Calculated properties

Compound & Symmetry & Theory & n_max at 633 nm \\
\hline
tetragonal NaTaO3 & P4/mbm & r2SCAN with the gap of HSE06, with independent particles & 2.12 \\